Computed values

[r2SCAN + spin-orbit coupling] ordered Ba1.5Sr0.5Sn in #72, electrons (remark: The undoped crystal's own electrons and holes change the coefficient by 10 μV/K or more up to 10¹⁸ per cm³ at 300 K, up to 10¹⁹ at 600 K and up to 10²⁰ at 900 K, and the second set's often at heavier doping and lower temperature too. Those values, of which some even have their sign reversed, hang on the gap, and on giving electrons and holes the same relaxation time. r2SCAN usually makes a gap too narrow): Seebeck coefficient at 300 K (doping 1e+18 per cm³) = -286 μV/K, Seebeck coefficient at 300 K (doping 1e+19 per cm³) = -158 μV/K, Seebeck coefficient at 300 K (doping 1e+20 per cm³) = -134 μV/K
[r2SCAN+D3(BJ)] TiMo2Se6 in #156, (0001) plane strained biaxially by -0.5%: density of states within about 0.2 eV of the Fermi level = 0.150 states/eV per atom, energy relative to the unstrained cell = 0.663 meV/atom, mean in-plane stress, positive in tension = -1.057 GPa
[r2SCAN shifted to the HSE06 gap] AuAlS2 in #9: refractive index at 589 nm (along b) = 2.58, refractive index at 589 nm (at 6° from c) = 2.64, refractive index at 589 nm (nearly perpendicular to the bc plane) = 2.68
[r2SCAN+rVV10] Pnma SrNbO3(010)/P6/mmm ZrB2(11-20), lattice match 2: work of separation = 2.87 J/m², shortest distance across = 2.09 Å, contact potential = -2.06 eV
[DFT-r2SCAN] PtAu2Zn6 in Fmmm: states at the Fermi level per eV per atom of its element (Pt 5d) = 0.14, states at the Fermi level per eV per atom of its element (Au 5d) = 0.039, states at the Fermi level per eV per atom of its element (Zn 3d) = 0.007
[DFT-r2SCAN] MgCu5Al2 in #141: wavelength (dip in reflectance) = 650 nm, reflectance (dip in reflectance) = 40 %
[DFT-r2SCAN] Yb4Cu2Sn5 in Pmmn: states at the Fermi level = 1.01 per eV per atom
[DFT-HSE06] HfTaNbWSi2 in Cm: calculated band gap = 0.00 eV
[r2SCAN+rVV10] Ba2LaAg5Se6 in #12: density = 6.52 g/cm³, energy above competing phases = -9 meV/atom, cohesive energy = 4.12 eV/atom
[r2SCAN+rVV10] RbBiZn2Br8 in #148: electron density of states mass = 1.3 m_e, effective density of conduction states at 300 K = 3.6e+19 per cm³, distance to the next conduction band = 0.24 eV, hole mass = 5.1 m_e, hole density of states mass = 8.3 m_e, effective density of valence states at 300 K = 6e+20 per cm³
[N12] SrBi2ZrO6 in #146, Ge replacing Bi (Ge_{Bi}) (site 2 of 2), 1 of 8 replaced: net spin moment of the cell = 1 μB, largest spin moment on one atom = 0.277 μB
[DFT-r2SCAN] Ag2BiAlS4 in #31, absolute temperature 300 K: lattice thermal conductivity within one 100 nm grain (a) = 0.85 W/(m K), lattice thermal conductivity within one 100 nm grain (b) = 0.38 W/(m K), lattice thermal conductivity within one 100 nm grain (c) = 0.47 W/(m K)
[DFT-HSE06] Rb2VBr6 in #71: sizes of the largest moments within atomic spheres (V) = 1.03 μB
[r2SCAN+U] Li4CoTiO6 in #5: mean Bader charge (Li) = 0.90 e, mean Bader charge (Co) = 1.66 e, mean Bader charge (Ti) = 2.36 e, mean Bader charge (O) = -1.27 e
[r2SCAN + spin-orbit coupling] Li3GaH6 in P21/c: valence spin splitting = 0.00 meV, valence spin splitting coefficient α = 0.00 eV Å, conduction spin splitting = 0.00 meV, conduction spin splitting coefficient α = 0.00 eV Å
[DFT-HSE06] ScTeI in #59: calculated layer band gap = 1.56 eV
[DFT-r2SCAN] LaGa4 in #74: unscreened plasma energy of free electrons = 4.70 eV, least unscreened plasma energy over polarisations = 4.18 eV, lowest plasmon = 13.44 eV, plasmonic quality −ε1/ε2 at 633 nm = 0.63, sunlight absorbed by an opaque piece = 27 %, daylight through a 10 nm film = 15 %
[DFT-r2SCAN] Cs2Cu3InF12 in C2/m: largest spin moment within a sphere = 1.01 μB
[DFT-r2SCAN] TaCrCo in #38: density = 12.2 g/cm³
[DFT-r2SCAN] ZrWNi6 in P-6m2: density = 10.73 g/cm³, energy above competing phases = 34 meV/atom, cohesive energy = 5.42 eV/atom, states at Fermi level = 0.45 per eV per atom
[r2SCAN+rVV10] In10RhS10 in #55: band centre from the Fermi level (filled shells, S 3p) = -3.03 eV
[DFT-r2SCAN] RuPdGa2 in #123: mean interband ε2 from 800 to 2500 nm = 17
[r2SCAN+rVV10] NaGdTe2 in R-3m: field gradient Vzz (Na) = -0.038 ×10²¹ V/m², field gradient's asymmetry (Na) = 0.02, quadrupole coupling size (Na) = 0.095 MHz, highest NQR line (Na) = 0.047 MHz, field gradient Vzz (Gd) = 0.071 ×10²¹ V/m², field gradient's asymmetry (Gd) = 0.73
[DFT-r2SCAN] AgTaO3 in P4/mbm: elastic constant (C11) = 283 GPa, elastic constant (C12) = 142 GPa, elastic constant (C13) = 103 GPa, elastic constant (C33) = 483 GPa, elastic constant (C44) = 68.6 GPa, elastic constant (C66) = 174 GPa